DFT results

| formula | space group | case | functional | remark | result |
|---|---|---|---|---|---|
| TaNb12Pd3 | Pmmm | - | DFT (r2SCAN) | - | states at the Fermi level per eV per atom of its element (Ta 5d) 0.85; states at the Fermi level per eV per atom of its element (Nb 4d) 1.09; states at the Fermi level per eV per atom of its element (Pd 4d) 0.44 |
| cubic VW3 | Fm-3m | - | DFT (r2SCAN) | - | nearest neighbours (V–W) 2.70 Å; nearest neighbours (W–W) 2.70 Å |
| C14 HfAl2 | - | - | DFT (r2SCAN) | - | formation energy -0.5 eV/atom |
| triclinic Sr4Pd4O11 | P1 | - | r²SCAN + spin-orbit coupling | - | r2SCAN gap with the coupling 0.00 eV |
| monoclinic KLaPdO3 | C2/m | - | r²SCAN shifted to the HSE06 gap | - | refractive index at long wavelengths 2.15; electronic permittivity 4.64; refractive index at 589 nm 2.26; birefringence at long wavelengths 0.287; birefringence at 589 nm 0.384; onset of direct absorption at 1 per μm 3.28 eV |
| SrDy2S4 | Pnma | at 300 K | DFT (r2SCAN) | - | median speed (heat carriers along the worst direction) 1.6 km/s; median lifetime (heat carriers along the worst direction) 15 ps |
| tetragonal Ge2Sn2STe3 | P4mm | - | PET-OMat-S (machine-learned potential) | without LO-TO splitting | highest zone-center phonon frequency 211 cm-1 |
| hexagonal Pt2TlIn | P-6m2 | (10-10) face, slab: large | DFT (r2SCAN) | - | adsorption energy of H by r2SCAN -0.50 eV; adsorption energy of S by r2SCAN -0.28 eV; adsorption energy of H less that of S by r2SCAN -0.22 eV |
| YAlO3 | Pnma | N on O's site, site 8d at 0.21 0.54 0.71, in the growth that favours it most | r²SCAN with HSE06 band edges | further charges may be stable | formation energy with Fermi level at valence band top (charge +3) -1.87 eV; formation energy with Fermi level at valence band top (charge 0) 2.33 eV; formation energy with Fermi level at valence band top (charge -1) 4.83 eV |
| rhombohedral Zr4CN3 | R-3m | (01-18) face | RPBE | - | adsorption energy of N by RPBE -0.11 eV |
| orthorhombic SrLaAuS3 | Cmcm | - | MACE-MPA-0 (machine-learned potential) | - | formation energy -1.6 eV/atom |
| trigonal GeSiCSn | P3m1 | - | DFT-PBEsol | - | formation energy 0.4 eV/atom |
| monoclinic C5H12AlN | P21/c | - | r²SCAN+rVV10 | - | electrons per atom (filled shells, N 2p) 4.0; band centre from the valence band top (filled shells, N 2p) -3.80 eV; electrons per atom (filled shells, H 1s) 0.8; band centre from the valence band top (filled shells, H 1s) -3.83 eV; electrons per atom (filled shells, Al 3p) 1.3; band centre from the valence band top (filled shells, Al 3p) -1.67 eV |
| MgAgZn | P-6m2 | - | DFT-PBEsol | - | elastic constant C13 33.94 GPa; elastic constant C33 108.4 GPa; elastic constant C44 24.88 GPa; Poisson's ratio (Hill average) 0.300; longitudinal speed of sound in a polycrystal 4.354 km/s; transverse speed of sound in a polycrystal 2.329 km/s |
| MoRh5Zn4 | P4/mmm | - | DFT (r2SCAN) | - | volume 14 Å³/atom |
| triclinic BaCuP2O7 | P-1 | (001) face, CuPO3-terminated, with O beneath, from the bulk band edges | DFT (r2SCAN) | - | surface electron affinity 5.6 eV |